Simulation summary

formula & symmetry & functional & mean atoms-in-molecules (AIM) charge on Ra [e] & mean atoms-in-molecules (AIM) charge on Zn [e] & mean atoms-in-molecules (AIM) charge on O [e] & mean atoms-in-molecules (AIM) charge on S [e] \\
\hline
RaZnOS & Cmcm & r2SCAN & 1.56 & 1.06 & -1.40 & -1.22 \\